crystal, symmetry, method, remark, result
Br2Cl2Cu2Hg, "C2, no. 5", r2SCAN meta-GGA, -, unit cell volume 362.0 Å³; number of atoms in the cell 14; volume per atom 25.86 Å³
O4OsRb2, "Cmc21, no. 36", r2SCAN meta-GGA, -, unit cell volume 505.4 Å³; number of formula units Z 4
carbon dioxide-III, -, rVV10, doubtful: two programs disagree under rVV10, volume of the conventional unit cell 167.8 Å³; number of atoms in the cell 12; volume per atom 13.99 Å³
Y2NO, C2/m, SevenNet-0 (machine-learned potential), -, conventional cell volume (Z = 2) 115.6 Å³